When the zinc oxide ZnO in F-43m is calculated with DFT (r2SCAN), the direction-averaged CLTE at 300 K (full QHA with r2SCAN) is 3.8 10⁻⁶/K and the proportion of the positive part of the thermal expansion coefficient α at 300 K cancelled by phonons with Grüneisen parameter γ < 0, from the r2SCAN functional is 35 %. As measured, ZnO (P63mc) has a linear thermal expansion coefficient of 4 10⁻⁶/K (average coefficient).
When intermetallic In<sub>5</sub>Sn<sub>6</sub> in C2/m is calculated with DFT (r2SCAN), the plasma frequency is 5.36 eV, the rms band velocity at the Fermi level is 8.59 ×10⁵ m/s, the figure of merit ρ<sub>0λ</sub> is 15.7 ×10⁻¹⁶ Ω m², the ω<sub>p</sub>,min is 5.19 eV, the maximum plasma frequency is 5.48 eV and the ρλ product along the best axis is 15.2 ×10⁻¹⁶ Ω m².
We ran DFT (r2SCAN) on intermetallic Sc<sub>6</sub>Co<sub>5</sub> in Immm and found that its bulk modulus K is 88 GPa.
When PtGa2 on BeTe(001) is calculated with DFT (r2SCAN), the interface energy per unit area is 0.740 J/m2.
We ran r²SCAN+rVV10 on a statistically disordered mixed crystal of Zn<sub>0.5</sub>Mg<sub>0.5</sub>Se in P6<sub>3</sub>mc and found that its volume per atom is 24.2 A^3/atom.
We ran hybrid DFT (HSE06) on Rb<sub>3</sub>VTe<sub>2</sub>S<sub>2</sub> in Fmm2 and found that its calculated minimum direct band gap is 1.75 eV, its calculated energy gap including spin-orbit interaction is 1.68 eV and its calculated min. direct gap (incl. SOC) is 1.68 eV.
When intermetallic TiCoPtIn in F-43m is calculated with DFT (r2SCAN), the average QTAIM charge of Ti is 1.48 e, the average QTAIM charge of Co is -0.22 e, the average QTAIM charge of Pt is -1.69 e and the average QTAIM charge of In is 0.43 e.
We ran r²SCAN+rVV10 on La<sub>4</sub>GaTe<sub>2</sub>Se in P2/m and found that its La 5d projected DOS at the Fermi level (states/eV per La atom) is 0.63, its La 4f projected DOS at the Fermi level (states/eV per La atom) is 0.11, its Ga 4s projected DOS at the Fermi level (states/eV per Ga atom) is 0.002, its Ga 4p projected DOS at the Fermi level (states/eV per Ga atom) is 0.59, its Te 5s projected DOS at the Fermi level (states/eV per Te atom) is 0.003 and its Te 5p projected DOS at the Fermi level (states/eV per Te atom) is 0.094.